DFT results

* RuNi3Al4 [P4/mmm]: LDA (remark: doubtful: it includes the strain energy of another functional's geometry) ΔH_f -0.68 eV/atom
* Mn3V2O8 [I-4]: r2SCAN+U effective mass of holes in the a–b plane 2.9 m_0